DFT results

compound; space group; functional; result
MoSi2-type Ti2Zn; -; r²SCAN; unit cell volume (Z = 2) 96.48 Å³
BaCs2F2SrTe2; P4mm; PET-OMAD-S (machine-learned potential); "unit cell volume 251.7 Å³; number of formula units Z 1"
O6Pb2TcV; P4/nbm; r2SCAN+U; unit cell volume (40 atoms) 488.4 Å³
Al4AsNP2; Cm; N12; "unit cell volume 276.6 Å³; number of formula units Z 2; volume per atom 17.29 Å³"
As4Ga3In; I-42m; HSE06+D3; "unit cell volume 372.5 Å³; number of atoms in the cell 16"
hcp Pt; P63/mmc; PET-MAD-S 1.6 (machine-learned potential); "unit cell volume 31.06 Å³; number of atoms in the cell 2"
AlNbO6Pb2; Pmm2; GGA-PBE; "unit cell volume 126.7 Å³; number of formula units Z 1"
LaPd2Sc; P4/mmm; GGA-PBEsol; "unit cell volume 80.62 Å³; number of atoms in the cell 4"